TiNBr on GaTe was studied in HSE06 with r2SCAN's spin-orbit shift (remark: unreliable, as it has next to no gap), where its calculated band gap of the bottom layer equals 2.105 eV and its calculated band gap of the top layer equals 1.597 eV. Mo0.5W0.5S2 on PtTe2 was studied in HSE06 with r2SCAN's spin-orbit shift, where its calculated band gap of the bottom layer equals 0.646 eV and its calculated band gap of the top layer equals 2.051 eV. Within HSE06 with r2SCAN's spin-orbit shift, a bilayer with ZrSe$_{2}$ on top of InSe is found to have a calculated band gap of the bottom layer of 2.39 eV and a calculated band gap of the top layer of 1.08 eV. Within HSE06 with r2SCAN's spin-orbit shift, a bilayer with BN on top of Sb$_{2}$Te$_{3}$ is found to have a calculated band gap of the bottom layer of 0.718 eV and a calculated band gap of the top layer of 5.65 eV.